Simulation summary

formula  space group  system  functional  remark  result
chalcostibite copper antimony disulfide  -  S_Sb center, in the growth regime where the defect forms most readily  r²SCAN+rVV10 with HSE06 band edges  -  formation energy with Fermi level at valence band top (charge +1) 1.99 eV; formation energy with Fermi level at valence band top (charge -1) 2.99 eV
olivine-type calcium thiosilicate  -  Si_S center, Wyckoff position 8d at (0.17, 0.54, 0.27), chemical potential limit that minimizes the defect formation energy  r²SCAN with HSE06 band edges  further charges may be stable  formation energy with Fermi level at valence band top (charge +4) -1.32 eV; formation energy with Fermi level at valence band top (charge +3) -0.22 eV; formation energy with Fermi level at valence band top (charge +2) 0.43 eV; formation energy with Fermi level at valence band top (charge +1) 1.79 eV; formation energy with Fermi level at valence band top (charge 0) 3.62 eV; formation energy with Fermi level at valence band top (charge -1) 6.56 eV
orthorhombic BaSi₆ON₈  No. 44  Vac_Si center, Wyckoff 4d, x = 0, y = 0.34, z = 0.46, most favourable chemical potentials for this defect  r²SCAN with HSE06 band edges  -  formation energy with Fermi level at valence band top (charge +4) 6.09 eV; formation energy with Fermi level at valence band top (charge +3) 6.35 eV; formation energy with Fermi level at valence band top (charge +2) 6.66 eV; formation energy with Fermi level at valence band top (charge +1) 8.33 eV; formation energy with Fermi level at valence band top (charge -3) 15.23 eV; formation energy with Fermi level at valence band top (charge -4) 18.14 eV
cubic perovskite BZO  -  Oᵢ center, in the growth regime where the defect forms most readily  r²SCAN with HSE06 band edges  further charges may be stable  formation energy with Fermi level at valence band top (charge 0) 2.08 eV; formation energy with Fermi level at valence band top (charge -1) 4.73 eV; formation energy with Fermi level at valence band top (charge -2) 7.15 eV
silver thioarsenate  Pmn2_1, no. 31  substitutional erbium on the silver site, site 2a at 0 0.15 0, in the growth that favours it most  r²SCAN with HSE06 band edges  further charges may be stable  formation energy with Fermi level at valence band top (charge +2) 0.30 eV; formation energy with Fermi level at valence band top (charge +1) 1.37 eV; formation energy with Fermi level at valence band top (charge 0) 2.19 eV
rhombohedral Bi₃InS₆  No. 160  Vac_S center, Wyckoff site 3a, (x, y, z) = (0, 0, 0.41), atomic chemical potentials minimizing the defect formation energy  r²SCAN+rVV10 with HSE06 band edges  -  formation energy with Fermi level at valence band top (charge +2) -1.01 eV
monoclinic CaMgGe₂O₆  No. 15  Ge_Mg center, in the growth regime where the defect forms most readily  r²SCAN with HSE06 band edges  further charges may be stable  formation energy with Fermi level at valence band top (charge +2) -5.42 eV; formation energy with Fermi level at valence band top (charge +1) -1.46 eV; formation energy with Fermi level at valence band top (charge 0) 2.10 eV
LiMg4Os2H13  P63/mmc  Mg vacancy, site 4e at 0 0 0.15, in equilibrium with the phases into which the crystal would decompose  r²SCAN with HSE06 band edges  further charges may be stable  formation energy with Fermi level at valence band top (charge +2) -0.63 eV; formation energy with Fermi level at valence band top (charge +1) 1.23 eV; formation energy with Fermi level at valence band top (charge 0) 2.56 eV; formation energy with Fermi level at valence band top (charge -2) 7.86 eV
rock-salt lanthanum phosphide  -  Vac_P center, in the growth regime where the defect forms most readily  r²SCAN+rVV10 with HSE06 band edges  further charges may be stable; Its formation energy is below zero at every Fermi level, so either the crystal takes up this defect in bulk, or a competing phase that would limit it isn't listed  formation energy with Fermi level at valence band top (charge +3) -1.47 eV; formation energy with Fermi level at valence band top (charge +2) -1.37 eV
tetragonal ZrOTe  No. 129  Co_Zr center, in the growth regime where the defect forms most readily  r²SCAN+rVV10 with HSE06 band edges  -  formation energy with Fermi level at valence band top (charge 0) 3.07 eV; formation energy with Fermi level at valence band top (charge -1) 3.42 eV; formation energy with Fermi level at valence band top (charge -3) 4.96 eV
monoclinic Ca₂PtSnO₆  No. 14  Vac_O center, Wyckoff 4e, fractional coordinates (0.14, 0.2, 0.45), defect formation energy minimized over allowed chemical potentials  r²SCAN with HSE06 band edges  -  formation energy with Fermi level at valence band top (charge +2) 0.65 eV; formation energy with Fermi level at valence band top (charge +1) 1.09 eV; formation energy with Fermi level at valence band top (charge 0) 2.20 eV; formation energy with Fermi level at valence band top (charge -1) 4.66 eV; formation energy with Fermi level at valence band top (charge -2) 7.43 eV
dolomite-type MgSn(BO₃)₂  -  Vac_O center, in the growth regime where the defect forms most readily  r²SCAN with HSE06 band edges  further charges may be stable  formation energy with Fermi level at valence band top (charge +2) -2.91 eV; formation energy with Fermi level at valence band top (charge +1) 0.12 eV; formation energy with Fermi level at valence band top (charge 0) 2.75 eV
orthorhombic MgCd₂ZnO₄  No. 74  In_Cd center, Wyckoff site 4a, (x, y, z) = (0, 0, 0), atomic chemical potentials minimizing the defect formation energy  r²SCAN with HSE06 band edges  further charges may be stable; Its formation energy is below zero at every Fermi level, so either the crystal takes up this defect in bulk, or a competing phase that would limit it isn't listed  formation energy with Fermi level at valence band top (charge +1) -2.07 eV; formation energy with Fermi level at valence band top (charge 0) -0.16 eV
hexagonal Y₃CuSiS₇  No. 173  Vac_Cu center, in the growth regime where the defect forms most readily  r²SCAN with HSE06 band edges  further charges may be stable  formation energy with Fermi level at valence band top (charge +1) 0.76 eV; formation energy with Fermi level at valence band top (charge -1) 1.25 eV
monoclinic Cu₂CdSnSe₃S  No. 8  Hᵢ center, in the growth regime where the defect forms most readily  r²SCAN with HSE06 band edges  -  formation energy with Fermi level at valence band top (charge +1) 0.89 eV; formation energy with Fermi level at valence band top (charge 0) 1.62 eV; formation energy with Fermi level at valence band top (charge -1) 2.75 eV
C18H15CrNO3  P-1  Cl on O's site, site 2i at 0.41 0.1 0.03, in equilibrium with the phases into which the crystal would decompose  r²SCAN+rVV10 with HSE06 band edges  -  formation energy with Fermi level at valence band top (charge +1) 2.33 eV; formation energy with Fermi level at valence band top (charge 0) 3.84 eV; formation energy with Fermi level at valence band top (charge -1) 7.25 eV